First-principles data

FeCrSb in F-43m was studied in r2SCAN meta-GGA, where its CIELAB lightness L* equals 71, its CIELAB red-green coordinate a* equals -2, its colour coordinate b* equals -4 and its C* equals 5.

Within r2SCAN meta-GGA, Ba2Ir2Ga5 in P4/mmm is found to have a CIELAB lightness L* of 69, a CIELAB red-green coordinate a* of 0.00, a colour coordinate b* of -3 and a C* of 3.

Ga2AuCu5 in I4/mmm was studied in r2SCAN meta-GGA, where its CIELAB lightness L* equals 86, its CIELAB red-green coordinate a* equals -4, its colour coordinate b* equals 8 and its C* equals 9.

Within r2SCAN meta-GGA, ZnRh in C2/m is found to have a CIELAB lightness L* of 84, a CIELAB red-green coordinate a* of -2, a colour coordinate b* of 3 and a C* of 4.